Simulation summary

Crystal, Space group, Case, Theory, Remark, Result
rhombohedral Ba3Cr(BO3)3, "R-3, rhombohedral", -, r2SCAN+U, -, E_above_hull 0.0 meV atom⁻¹; D_calc 5.05 g/cm3
hexagonal V5Cr intermetallic, "P6_3/mmc, hexagonal", -, hybrid DFT (HSE06), -, calculated band gap Eg 0.00 eV
orthorhombic ScRhGa2 intermetallic, "Cmcm, orthorhombic", -, DFT (r2SCAN), -, 11 component of the elastic stiffness tensor in Voigt notation 206 GPa; 12 component of the elastic stiffness tensor in Voigt notation 91.1 GPa; 13 component of the elastic stiffness tensor in Voigt notation 113 GPa; 22 component of the elastic stiffness tensor in Voigt notation 188 GPa; 23 component of the elastic stiffness tensor in Voigt notation 97.3 GPa; 33 component of the elastic stiffness tensor in Voigt notation 141 GPa
tetragonal lanthanum nickel platinum germanide La2NiPt3Ge4, "P-4m2, tetragonal", -, DFT (r2SCAN), -, V/N 19.0 Å³/atom
tetragonal NbNi2 intermetallic, "I4/mmm, tetragonal", -, DFT (r2SCAN), -, V/N 13.0 Å³/atom
Na2CdSTe, P3m1, -, BEEF-vdW, -, Debye temperature from elastic wave velocities 201.4 K
tetragonal yttrium nickel phosphide YNi4P2, "P4_2/mnm, tetragonal", -, DFT (r2SCAN), -, density of states at the Fermi level 0.72 per eV per atom
orthorhombic Ca2MgAsP, "Cmc2_1, orthorhombic", positive charge carriers (holes), r2SCAN with spin–orbit coupling, -, 900 K Seebeck coefficient when doped to 1e+18 carriers per cubic centimeter 716 μV/K; 900 K Seebeck coefficient when doped to 1e+19 carriers per cubic centimeter 518 μV/K; 900 K Seebeck coefficient when doped to 1e+20 carriers per cubic centimeter 324 μV/K; 900 K Seebeck coefficient when doped to 1e+21 carriers per cubic centimeter 154 μV/K
HfSiO4 (101)/RbHgF3 (110) stack, -, -, r2SCAN+rVV10, -, work of separation (WoS) 1.40 J m⁻²; shortest interatomic distance across the interface 2.01 angstrom; interface dipole potential step ΔV -0.07 eV
orthorhombic cesium lithium phosphide CsLi2P, "Pmmn, orthorhombic", -, r2SCAN+rVV10, -, heat of formation -0.67 eV atom⁻¹
orthorhombic platinum diphosphide (PtP2), "Pnnm, orthorhombic", -, hybrid DFT (HSE06), -, calculated Eg (direct) 1.69 eV; calculated fundamental gap including spin–orbit effects 0.50 eV; calculated lowest direct energy gap with spin–orbit effects 1.65 eV
trigonal Ag2ScSbO5, "P3, trigonal", -, r2SCAN+rVV10, -, calculated band gap Eg 0.00 eV
hexagonal scandium silicide Sc2Si, "P-62m, hexagonal", -, DFT (r2SCAN), -, maximum local moment m_max 0.58 Bohr magnetons; magnetisation μ0M 0.37 T; absolute spin polarisation at the Fermi level 41 %; E(lowest non-FM order) − E(FM) 23 meV per magnetic atom
trigonal scandium platinum gold germanide Sc2PtAuGe2, "P3m1, trigonal", -, DFT (r2SCAN), -, heat of formation -0.97 eV atom⁻¹
Pt2NiPdSi2, P-4m2, -, hybrid DFT (HSE06), -, "near-Fermi-level density of states (DOS, window half-width ≈ 0.4 eV) 0.095 states/eV per atom; highest zone-center phonon frequency of the computed cell 471.0 1/cm"
3C-SiC (001)/ScGa interface, -, -, DFT (r2SCAN), -, interfacial energy γ 1.71 J m⁻²
orthorhombic ytterbium copper germanide Yb2CuGe6, "Amm2, orthorhombic", -, DFT (r2SCAN), -, Drude plasma energy ħΩ_p 3.87 eV; rms electron group velocity at EF 4.49 ×10⁵ m/s; ρλ 16.0 ×10⁻¹⁶ Ω m²; minimum plasma frequency 2.07 eV; maximum plasma frequency 4.55 eV; resistivity–mean free path product along the best axis 11.9 ×10⁻¹⁶ Ω m²
PtGe2, Pnnm, -, DFT (PBEsol), -, min. optical phonon freq. at Γ (imag. as negative) 73.16 1/cm
orthorhombic SrCo2GeN, "Cmcm, orthorhombic", -, DFT (r2SCAN), -, density of states at the Fermi level 0.37 per eV per atom
Sc4Ir3Ni, I4/mmm, "Ru substituting for Ir (site 1 of 2), 1 in 12", OFR2, -, "near-Fermi-level density of states (DOS, window half-width ≈ 0.4 eV) 0.423 states/eV per atom"
cubic calcium beryllium oxide Ca12Be17O29, "F-43m, cubic", -, DFT (r2SCAN), -, root-mean-square displacement of Ca along one axis at 298 K 0.073 angstrom; root-mean-square displacement of Be along one axis at 298 K 0.078 angstrom; root-mean-square displacement of O along one axis at 298 K 0.076 angstrom
a-O0.75W0.25, -, O-site Cl, hybrid DFT (HSE06), this method missed its lab check; a learned potential made the glass, σ[ε_vert(0→+1) − E_VBM] over sites 0.07 eV
Y4Ga3, R-3, -, DFT (r2SCAN), -, average volume of yttrium atoms by Bader partitioning 18.2 Å^3; average volume of gallium atoms by Bader partitioning 32.2 Å^3
trigonal lanthanum cobalt iridium oxide LaCoIrO6, "P312, trigonal", at 600 K, r2SCAN+U, -, wavenumber below which modes carry 50% of the heat in a polycrystal with 100 nm grains 74 1/cm; wavenumber below which modes carry 90% of the heat in a polycrystal with 100 nm grains 290 1/cm